DFT results

Task: estimate the r2SCAN result for monoclinic SnSi2Ge2C (Pc, No. 7) (superlattice with 2/2 periodicity).
Answer: average Ge nearest-neighbor distance 2.254 angstrom and average Si nearest-neighbor distance 2.145 angstrom

Q: What does PBEsol+DMFT give for tetragonal HfFeIr2Co2AlGa (P-4m2, No. 115) (superlattice with 1/1 periodicity)?
A: The largest long-lived d-shell local moment in the paramagnetic state is 2.638 Bohr magnetons and the largest instantaneous d-shell moment m_inst is 2.825 Bohr magnetons.

Q: What does the study of doping limits (r2SCAN+rVV10, against HSE06's band edges) give for BiSnSe2Br (C2/m)?
A: The VBM-referenced Fermi energy at the hole-doping limit is 0.03 eV.

Q: What does PBEsol+DMFT give for rhombohedral RhSc3S6 (R-3, No. 148)?
A: The largest long-lived d-shell local moment in the paramagnetic state is 0.000 Bohr magnetons and the largest instantaneous d-shell moment m_inst is 1.170 Bohr magnetons.